Computed values

- Rb4Co2O5 (C2/c): r2SCAN net magnetic moment per f.u. 0.00 Bohr magnetons
- MoPt2Co (Cmcm): LDA (remark: other calculations of this phase find no net moment) magnetic moment 0.54 μB per formula unit
- Zn2PN3 (P6_3mc): r2SCAN total magnetic moment per formula unit 0.00 μB
- Ta2WC2Te2 (P-3m1): r2SCAN+rVV10 total magnetic moment 0.00 μB per formula unit
- FeCoSn4 (I422): r2SCAN total magnetic moment 0.00 μB/formula unit
- Cu2Ge2O5 (Pnma): r2SCAN net moment per formula unit 0.00 μB
- Ba2SnWO6 (Fm-3m): r2SCAN magnetic moment per formula unit 0.00 μB
- green phase BaTm2CuO5: RPBE (remark: in its own antiferromagnetic order; 4f moments left out) total spin moment 0.00 μB/formula unit